Compound	Space group	Case	Method	Remark	Result
β1-Cu3Al	-	ε_biax = -1.5% in the (110) plane	DFT-PBEsol	-	electronic DOS in a window of about ±0.2 eV centered on the Fermi energy 0.261 states/eV per atom; average Fermi velocity 11.83 10⁵ m/s; strain-induced change in total energy 5.721 meV atom⁻¹; average in-plane stress (σ_xx + σ_yy)/2 (tensile > 0) -4.929 GPa
orthorhombic NbNi5	Cmmm	-	HISS	-	electronic DOS in a window of about ±0.2 eV centered on the Fermi energy 0.410 states/eV per atom
tetragonal MgAg2Cu	I-4m2	-	DFT (r2SCAN)	-	electronic DOS in a window of about ±0.2 eV centered on the Fermi energy 0.280 states/eV per atom; average Fermi velocity 12.78 10⁵ m/s
hexagonal WNbGe2	P-6m2	-	hybrid DFT (HSE06)	-	electronic DOS in a window of about ±0.2 eV centered on the Fermi energy 0.493 states/eV per atom; average Fermi velocity 4.601 10⁵ m/s
tetragonal Au4Cu4In	I4/m	(100) surface plane, d_slab = 12.1 Å	DFT (r2SCAN)	doubtful	electronic DOS in a window of about ±0.2 eV centered on the Fermi energy 0.376 states/eV per atom
monoclinic ZrVSe4	P2/m	free-standing 2D crystal, 1 ML	HISS	-	electronic DOS in a window of about ±0.2 eV centered on the Fermi energy 0.235 states/eV per atom; DOS spin polarization near E_F 45.34 %; largest local spin magnetic moment μ_spin 1.870 μ_B
tetragonal CoNi4	I4/mmm	-	r2SCAN+rVV10	-	electronic DOS in a window of about ±0.2 eV centered on the Fermi energy 1.033 states/eV per atom; DOS spin polarization near E_F -74.75 %; largest local spin magnetic moment μ_spin 1.966 μ_B; M_orb for the most magnetic atomic species 0.086 μ_B
WMoRuCu	Pmm2	at 5 GPa	DFT (LDA)	-	electronic DOS in a window of about ±0.2 eV centered on the Fermi energy 0.738 states/eV per atom; average Fermi velocity 4.009 10⁵ m/s
orthorhombic Ti3Ir2NiPb2Si	Amm2	-	OFR2	-	electronic DOS in a window of about ±0.2 eV centered on the Fermi energy 0.690 states/eV per atom
tetragonal SrPdAgSi2	I-4m2	(100) surface plane, d_slab = 6.5 Å	hybrid DFT (HSE06)	-	electronic DOS in a window of about ±0.2 eV centered on the Fermi energy 0.430 states/eV per atom
orthorhombic TiCuGaAl	Pmmm	lattice parameters set to HfCuGaAl values	DFT (r2SCAN)	-	electronic DOS in a window of about ±0.2 eV centered on the Fermi energy 0.457 states/eV per atom; average Fermi velocity 4.660 10⁵ m/s
NbCrN	P4/nmm	-	DFT (LDA)	-	electronic DOS in a window of about ±0.2 eV centered on the Fermi energy 0.377 states/eV per atom